Calculated properties

| formula | space group | theory | remark | result |
|---|---|---|---|---|
| orthorhombic SrCrTe2 | Cmcm, no. 63 | r2SCAN+rVV10 | - | unit cell volume 508.6 Å³; number of formula units Z 4 |
| CuInHfO4 | Imma | r2SCAN | doubtful: a reported test of magnetic order or of stability may not show what is said of it | cell volume 338.0 Å³; number of formula units Z 4 |
| In2Al2N3P | Pmm2 | PET-OMAD-S (machine-learned potential) | - | unit cell volume (8 atoms) 118.7 Å³ |
| CuNbO3 | C2/m | r2SCAN | - | unit cell volume 550.4 Å³; number of atoms in the cell 40; volume per atom 13.76 Å³ |
| cubic ordered Cd0.75Zn0.25O | P-43m, no. 215 | PET-MAD-S 1.6 (machine-learned potential) | - | cell volume (8 atoms) 119.9 Å³ |
| orthorhombic ZrCu2Si2 | Fmmm, no. 69 | r2SCAN+SOC | - | unit-cell volume (Z = 4) 284.9 Å³ |
| CdGa2S4 | P-42m | r2SCAN | - | cell volume V (7 atoms) 159.3 Å³; volume per atom 22.75 Å³ |
| orthorhombic Ga2AlAs3 | C222_1, no. 20 | LDA | - | unit cell volume 534.1 Å³; number of formula units Z 4 |
| Fe3Pd4Cu | P4/mmm | r2SCAN | - | conventional cell volume 108.7 Å³; number of formula units Z 1 |
| monoclinic SrHf20S12 | P2/m, no. 10 | PBEsol | - | conventional cell volume (Z = 1) 651.4 Å³; volume per atom 19.74 Å³ |
| rutile SnO2 | P42/mnm | r2SCAN | - | conventional cell volume 72.51 Å³; number of atoms in the cell 6; volume per atom 12.09 Å³ |
| tetragonal YbNi4As2 | P4_2/mnm, no. 136 | r2SCAN | - | cell volume V 192.4 Å³; number of formula units Z 2 |
| monoclinic Rb3Fe2S4 | P2_1/m, no. 11 | r2SCAN | - | unit cell volume (18 atoms) 506.7 Å³ |
| monoclinic KAcSnS3 | P2_1/m, no. 11 | r2SCAN+rVV10 | - | conventional cell volume 386.2 Å³; number of formula units Z 2; volume per atom 32.18 Å³ |
| tetragonal Dy2Pt2Pb | P4/mbm, no. 127 | r2SCAN | - | unit cell volume (10 atoms) 222.3 Å³ |
| monoclinic La2Al2Se | C2/m, no. 12 | r2SCAN | - | unit cell volume 269.8 Å³; number of atoms in the cell 10; volume per atom 26.98 Å³ |